First-principles data

We ran r2SCAN on AgS2Y (#156) and found that its largest Pockels coefficient is 5.24 pm/V, its largest n3r is 80.9 pm/V and its largest n3r over the permittivity along the field is 5.37 pm/V.